First-principles data

When Ba8Bi3PI4 (space group R-3m) is calculated with r2SCAN+rVV10, the ΔEf is -1.60 eV per atom.
When cadmium tetraphosphide (space group P2_1/c, No. 14) is calculated with revPBE+D3, the ΔEf is -0.05 eV per atom.
When C5FeO5 (space group C2/c, No. 15) (+2% biaxial strain in the (001) plane, other dimensions held) is calculated with LDA, the conduction-band effective mass is 5.16 m₀.
We ran r2SCAN+U on Ni(VO)2(PO4)2 (space group P2_1/c, No. 14) and found that its magnetic moment is 0.00 Bohr magnetons per atom.
We ran r²SCAN on Ba3ScSn2O9 (space group P-3m1) and found that its average Bader volume of Ba is 22.0 Å3, its average Bader volume of Sc is 8.2 Å3, its average Bader volume of Sn is 9.6 Å3 and its average Bader volume of O is 13.5 Å3.
We ran r²SCAN on YNiAl (space group Pnma, No. 62) (remark: metallic, and in good metals electrons carry most of the heat) and found that its bulk-to-shear modulus ratio is 2.61, its compressional wave velocity is 5.28 km s⁻¹, its speed of sound (transverse waves) is 2.66 km s⁻¹, its vm is 2.98 km s⁻¹, its θD is 339 K and its minimum lattice thermal conductivity κ_min is 0.86 W m-1 K-1.
We ran r2SCAN + SOC on PbAl2Se2S2 (space group Cccm, No. 66) and found that its magnitude of the valence-band spin splitting is 0.00 meV, its linear spin-splitting coefficient for holes is 0.00 eV Å, its SOC-induced conduction-band spin splitting is 0.00 meV and its conduction-band spin-splitting coefficient α is 0.00 eV Å.
We ran r²SCAN on Na2SrIrO4 (space group I-4m2, No. 119) and found that its Ir 5d PDOS per atom integrated over occupied states is 6.6, its occupied Ir 5d band centre relative to the VBM is -3.89 eV, its O 2p PDOS per atom integrated over occupied states is 5.1 and its occupied O 2p band centre relative to the VBM is -3.14 eV.
We ran r2SCAN+rVV10 on amorphous Sb60Te40 (remark: a learned potential made the glass; this method failed its lab check; its conductivities tend to be low) and found that its Allen-Feldman thermal conductivity at room temperature is 0.167 W m-1 K-1 and its thermal diffusivity κ/(ρc) at room temperature is 0.141 mm²/s.
We ran r2SCAN+rVV10 on Cs2TlSbBr6 (space group P2_1/c, No. 14) and found that its electric field gradient Vzz at Cs is -2.45 ×10²¹ V/m², its η of the EFG at Cs is 0.92, its magnitude of CQ(Cs) is 0.203 MHz, its highest-frequency Cs NQR line is 0.040 MHz, its electric field gradient Vzz at Tl is 2.93 ×10²¹ V/m² and its η of the EFG at Tl is 0.55.
We ran r²SCAN on Zr4AuZn5 (space group C2/m, No. 12) and found that its G-modulus is 52.5 GPa, its elastic modulus is 137 GPa, its Poisson's ratio is 0.31, its ρ_calc is 8.25 g/cc, its bulk modulus B is 117 GPa and its elastic anisotropy index Aᵁ is 0.91.
When Zr2InC (space group R3m) is calculated with PET-OMAD-S (machine-learned potential), the softest optical mode frequency at q = 0 (negative if unstable) is 77.09 cm-1.